{"compound": "tripod kagome Nd3Mg2Sb3O14", "method": "r2SCAN", "remark": "4f moments left out", "net magnetic moment [μB per formula unit]": 0.00}
{"compound": "K2BaMgI6", "space_group": "Cmc2_1", "method": "r2SCAN", "magnetic moment per formula unit [μB]": 0.00}
{"compound": "MnPtNi2", "space_group": "P4/mmm", "method": "PBEsol+SOC", "remark": "doubtful", "net moment [μB per formula unit]": 4.59}
{"compound": "Y4GaGe3", "space_group": "Pmm2", "method": "r2SCAN", "magnetic moment [μB per formula unit]": 0.00}